DFT results

| Compound | Symmetry | Functional | Result |
|---|---|---|---|
| B2 MnNi | - | DFT (r2SCAN) | volume of the unit cell (Z = 1) 24.95 Å³ |
| 1T-titanium(IV) telluride | P-3m1, no. 164 | optB86b-vdW | volume of the unit cell 79.44 Å³; number of atoms in the cell 3 |
| C18H10O4 | P-1, no. 2 | r²SCAN+D3(BJ) | volume of the unit cell (32 atoms) 312.2 Å³ |
| dirubidium telluride (Rb2Te) | P4/nmm, no. 129 | DFT-LDA | volume of the unit cell 254.8 Å³; number of formula units Z 2; volume per atom 42.47 Å³ |
| Cs2 I6 Nb1 | Fm-3m, no. 225 | DFT (r2SCAN) | volume of the unit cell (36 atoms) 1583 Å³ |
| tin(IV) sulfide (SnS2) | I4/m, no. 87 | DFT (PBEsol) | volume of the unit cell 637.2 Å³; number of formula units Z 8 |
| K1 Rh1 Se2 | P-3m1, no. 164 | DFT (r2SCAN) | volume of the unit cell 92.37 Å³; number of atoms in the cell 4 |
| Br6 In1 K2 Na1 | P2_1/c, no. 14 | DFT (r2SCAN) | volume of the unit cell (Z = 2) 637.0 Å³ |